First-principles data

We ran r2SCAN on La$_{2}$Pd$_{4}$InSi$_{3}$ (P$\bar{4}$m2, No. 115) and found that its volume of the unit cell (10 atoms) is 193.7 Å³. When τ-Ti$_{3}$Ni$_{20}$B$_{6}$ is calculated with r2SCAN, the unit cell volume is 1134 Å³, the number of atoms in the cell is 116 and the volume per atom is 9.780 Å³. When NaLiCuAs (Ama2, No. 40) is calculated with HSEsol, the volume of the conventional unit cell (16 atoms) is 292.9 Å³. When tungsten triselenide (Pm$\bar{3}$m, No. 221) is calculated with r2SCAN+D3(BJ), the unit cell volume (Z = 1) is 117.5 Å³. When Nb$_{5}$Mn$_{4}$Ru (P4/mmm, No. 123) is calculated with r2SCAN, the unit cell volume (Z = 1) is 145.2 Å³. When ordered Mg$_{0.25}$Cd$_{0.25}$Hg$_{0.5}$Te (I$\bar{4}$2m, No. 121) is calculated with optB88-vdW, the unit-cell volume is 574.8 Å³ and the number of atoms in the cell is 16. We ran optB88-vdW on WMo2ReS8 (Imm2, #44) and found that its cell volume V is 436.0 Å³, its number of formula units Z is 2 and its volume per atom is 18.17 Å³. We ran MACE-MPA-0 (machine-learned potential) on Mg$_{2}$AuZn$_{3}$ (R$\bar{3}$m, No. 166) and found that its cell volume (hexagonal axes, Z = 3) is 307.4 Å³ and its volume per atom is 17.08 Å³. When Ag$_{6}$GeSO$_{8}$ (I4$_{1}$/amd, No. 141) is calculated with MACE-MPA-0 (machine-learned potential), the volume of the unit cell is 941.4 Å³ and the number of formula units Z is 4. When LiPdIn$_{2}$ (Fm$\bar{3}$m, No. 225) is calculated with PBEsol, the cell volume (Z = 4) is 275.6 Å³ and the volume per atom is 17.22 Å³. We ran PET-OMat-S+D3(BJ) (machine-learned potential) on bismuth selenoiodide (P6$_{3}$mc, No. 186) and found that its volume of the unit cell is 202.3 Å³ and its number of formula units Z is 2. When CaY$_{2}$SnO$_{6}$ (R3, No. 146) is calculated with r2SCAN+rVV10, the unit cell volume (hexagonal axes, Z = 3) is 412.7 Å³.